Calculated properties

low-temperature Pb3O4
functional: r2SCAN+rVV10
conventional cell volume (Z = 4): 506.2 Å³

FeSe (space group P63/mmc)
functional: DFT (PBEsol)
conventional cell volume: 60.11 Å³
number of atoms in the cell: 4
volume per atom: 15.03 Å³

Y2CuGe3 (space group P6/mmm)
functional: r2SCAN+rVV10
conventional cell volume: 236.3 Å³
number of formula units Z: 2
volume per atom: 19.69 Å³

ScTi3N2 (space group P63/mmc)
functional: DFT (r2SCAN)
conventional cell volume (12 atoms): 155.0 Å³

Ga2PSb (space group Pmn21)
functional: MACE-MPA-0+D3(BJ) (machine-learned potential)
conventional cell volume (8 atoms): 194.1 Å³

ZrNb2Cd (space group P42/mmc)
functional: HISS
conventional cell volume (Z = 2): 155.2 Å³

NiSi2 (space group Fm-3m)
functional: RPBE
conventional cell volume (Z = 4): 165.1 Å³
volume per atom: 13.76 Å³

ZnRuGa (space group Cmcm)
functional: r2SCAN-L
conventional cell volume (12 atoms): 169.1 Å³

Hf2Al4C5 (space group R-3m)
functional: DFT (r2SCAN)
conventional cell volume (hexagonal axes, 33 atoms): 389.7 Å³

LaBiO4 (space group C2/c)
functional: DFT (r2SCAN)
conventional cell volume (Z = 4): 356.7 Å³

Tc5ZnGa3Si6 (space group Cc)
functional: DFT (r2SCAN)
conventional cell volume: 797.4 Å³
number of formula units Z: 4

Ca2AlO4 (space group I4/mmm)
functional: DFT (PBEsol)
conventional cell volume (14 atoms): 158.9 Å³
volume per atom: 11.35 Å³